Computed values

r²SCAN+rVV10 predicts that VHTe2 (R3m, no. 160) has a calculated E_g^dir (with SOC) of 1.14 eV. r²SCAN+rVV10 gives NaAsI3 (C2/m, no. 12) a calculated E_g^dir (with SOC) of 1.76 eV.